First-principles data

Calculations on orthorhombic Fe5Pt6Pd intermetallic (Cmmm, No. 65) with PET-OMat-S (machine-learned potential) yield an incompressibility of 185 GPa. Calculations on a neutral F vacancy (site 1 of 2) in Li2SnF6 (P42/mnm) (36-atom cell, from the pure elements) with BLYP (remark: doubtful: it includes the strain energy of another functional's geometry) yield a defect formation enthalpy ΔH_f of 4.18 eV. With r²SCAN, we obtain for monoclinic EuHfGe2O7 (C2, No. 5) a ⟨q_Bader⟩(Eu) of 1.68 e, a ⟨q_Bader⟩(Hf) of 2.77 e, a ⟨q_Bader⟩(Ge) of 2.48 e and a ⟨q_Bader⟩(O) of -1.34 e. Calculations on K3PtIn (P-6m2) with a learned potential, on a structure that the potential relaxed and DFT didn't yield a MLIP-relaxed volume (no DFT relaxation) of 44.95 Å3/atom, a formation energy from a machine-learning potential on its own relaxed structure without DFT relaxation of -0.109 eV atom⁻¹ and a MLIP energy above competing phases (MLIP-relaxed structure, no DFT relaxation) of 103 meV atom⁻¹. Calculations on tetragonal InGaAs2 (100) [zincblende (110)]/hexagonal WSe2 (0001), lattice match 2 with r²SCAN+rVV10 with HSE06 band edges yield a valence band lineup (InGaAs2 measured from WSe2) of 0.309 eV and a conduction band lineup (InGaAs2 measured from WSe2) of -0.547 eV. Calculations on tetragonal RbKMg2Sb2 (rubidium potassium magnesium antimonide) (P4mm, No. 99) with r²SCAN yield a calculated density of 3.477 g cm⁻³, a mean nearest-neighbour (NN) spacing of 3.176 Å, an a-axis lattice constant of 4.854 Å, a c-axis lattice parameter of 8.446 Å and a mean distance d_avg of the 4 nearest atoms from the Sb site of 2.925 Å. Calculations on Hf2ZnN (R-3m) with r²SCAN yield a softest optical mode frequency at q = 0 (negative if unstable) of 112.7 cm^-1. Calculations on cubic HfRhPdSn intermetallic (F-43m, No. 216) (using the HfRhNiSn cell parameters) with PBEsol yield a density of states within about 0.2 eV of the Fermi energy of 0.553 states/eV per atom, a mean carrier speed at the Fermi energy of 4.040 10⁵ m/s, a directionally averaged bare plasma frequency of 3.849 eV and a direction-averaged resistivity scaling figure of merit (ρ_0λ) of 14.09 10⁻¹⁶ Ω m². With mBEEF, we obtain for Gd2S3-type Sc2O3 a theoretical minimum direct energy gap of 3.059 eV. As measured, Sc2O3 (cubic, Ia-3) has a band gap of 6.0 eV. With r²SCAN+U, we obtain for triclinic Cr8O21 (chromium oxide) (P-1, No. 2) a calculated density of 3.08 g cm⁻³ and a formation energy with respect to competing phases of 38 meV atom⁻¹. With r²SCAN, we obtain for trigonal BiTiSbO6 (P312, No. 149) a powder SHG coefficient of 2.02 pm/V, a largest second-harmonic generation d coefficient for all-parallel polarisations of 2.93 pm/V and a Miller's delta of 0.024 pm/V. With r²SCAN, we obtain for HfZrAl (P63/mmc) a 400–700 nm absorption cross section per volume of a sphere in water in the small-particle limit of 12 μm²/μm³ and a 700–1350 nm absorption cross section per volume of a sphere in water in the small-particle limit of 5.4 μm²/μm³. With HSE06+SOC, we obtain for monoclinic Cu2ZrSeS2 (C2/m, No. 12) a 600 K conductivity-to-relaxation-time ratio (undoped) of 3.1e-05 ×10¹⁸ per Ω m s and a 900 K conductivity-to-relaxation-time ratio (undoped) of 0.0031 ×10¹⁸ per Ω m s. Calculations on the (011) surface of Gd2CoIrB4 (Pmn21) with r²SCAN+rVV10 yield a surface energy σ of 2.01 J/m². Calculations on a 2D sheet of monoclinic AsS2 (C2, No. 5) (thickness 1 layer) with HISS yield a theoretical VBM–CBM gap of 3.64 eV. Calculations on an Yb2MnS4 thiospinel(100) slab (terminated by a half-occupied layer of Mn over Yb2S4) with r²SCAN yield a WF of 5.39 eV.